Within PBEsol, Ta4ZrC4 (I4/m) is found to have a cell volume V (Z = 2) of 223.8 Å³.

Sr2Mn3Au6 (C2/c) was studied in PBE, where its unit cell volume equals 933.2 Å³, its number of atoms in the cell equals 44 and its volume per atom equals 21.21 Å³.

InGaAlSb3 (Imm2) was studied in PBE, where its volume of the unit cell equals 388.5 Å³ and its number of formula units Z equals 2.

Within r2SCAN+rVV10, In2BiAs (P-4m2) is found to have a volume of the unit cell of 130.9 Å³ and a number of formula units Z of 1.